| crystal | symmetry | functional | magnetic moment per atom [μ_B/atom] |
|---|---|---|---|
| HgMg3Se4 | P-43m, #215 | r2SCAN+rVV10 | 0.0 |